Crystal	Symmetry	Case	Functional	Remark	Result	observed
AlSiF₇	Imma	temperature: 300	Boltzmann equation in PET-MAD, on a structure that the potential relaxed and DFT didn't	-	orientationally averaged κph at room temperature from the BTE with MLIP force constants 4.99 W/(m·K); isotopically pure mean κL at room temperature (MLIP, BTE) 5.00 W/(m·K); mean relative phonon linewidth at room temperature (BTE, machine-learning potential) 1.9 %; ratio of coherences' conductivity κC to total lattice thermal conductivity at room temperature (Boltzmann equation, machine-learned force field) 11 %; four-phonon scattering rate normalized to the total rate for heat-carrying phonons at room temperature (BTE with MLP force constants) 14 %; phonon MFP at 50% of cumulative κL at room temperature from the Boltzmann transport equation with an MLIP 13.8 nm	-
BaEuO₂	Fd3̄m	-	GGA-PBE	-	largest local moment 6.52 μB; spontaneous magnetization 1.08 T; modulus of the electron spin polarization P(EF) 87 %; energy of the lowest non-ferromagnetic order relative to the ferromagnetic state 13 meV per magnetic atom	-
MgSe₂O₅ (magnesium diselenite)	Pbcn	-	HSE	without LO-TO splitting	highest-frequency Γ mode without LO–TO splitting 939 cm⁻¹	-
4H-tin(IV) sulfide	P6₃mc	-	DFT-LDA	doubtful: it includes the strain energy of another functional's geometry	ΔEf -0.52 eV per atom	SnS2 (hexagonal, P-3m1): formation enthalpy = -153.6 kJ/mol (298.15 K)
KLiMg₂H₆	P3̄1m	-	PBEsol, Reuss's bound at 300 K	-	PBEsol Reuss bulk modulus KR at room temperature 19 GPa	-
NaBiSe2	R-3m	-	GGA-PBEsol	-	polycrystalline shear modulus in the Voigt-Reuss-Hill approximation 22.10 GPa; Hill-averaged Young's modulus 55.45 GPa; elastic tensor component C11 78.01 GPa; elastic tensor component C12 23.04 GPa; elastic tensor component C13 23.39 GPa	-
ZnP2	Pna21	-	HSEsol	-	calculated bandgap 2.12 eV	ZnP2 (black modification (type 2)): band gap = 1.6 eV (single crystal, 2 K, from C exciton series, E parallel to c)
4H-barium ruthenate	P6₃/mmc	neutral vacant ruthenium site (VRu), supercell size: 40 atoms, reference: pure elements	GGA-PBEsol	-	formation energy 1.87 eV	-
LuCo4In	F-43m	-	r²SCAN	-	calculated bandgap 0.00 eV	-
NbOBr2Cl	C2	-	vdW-DF3-opt2	-	E_exf 10.2 meV Å⁻²	-
WS₂–MoS₂ mixed crystal with 5% MoS₂ and Nb impurities at a density of 10^20.46 cm⁻³ (growth conditions: 960 °C, anion share 0.85)	-	-	r²SCAN	an upper limit	common logarithm of the compensating charge per cubic centimetre 12	-
Cs4Rb3Ni2F11	I4mm	-	r²SCAN+U	-	V/N 19.9 Å3/atom	-
CaCuAuGa₂	P4/nmm	-	r²SCAN	-	net magnetization 0.00 μB per atom	-
LuVN₂	P6₃/mmc	-	r²SCAN	-	net magnetization 0.00 μB per atom	-
CsLiCrO4	F-43m	-	r²SCAN	-	ρ_calc 3.18 g/cm^3; energy relative to competing phases -16 meV per atom; atomisation energy per atom 4.62 eV per atom	-
zircon-type yttrium chromate(V)	-	-	HSE	-	redshift of the HSE06 gap Eg upon FM alignment of the moments 0.20 eV; Eg (HSE06, FM) 1.98 eV	-